Within GGA-PBEsol, CsRbZnSe in F-43m is found to have a bulk elastic modulus of 16 GPa.
Within r2SCAN+U, O17 V9 in P-1 is found to have a bulk elastic modulus of 214 GPa.
Within r2SCAN+U, Bi1 Ni2 O6 Y1 in R3 is found to have a bulk elastic modulus of 149 GPa.
Ag1 La2 Si1 in Amm2 was studied in r²SCAN, where its bulk elastic modulus equals 57 GPa.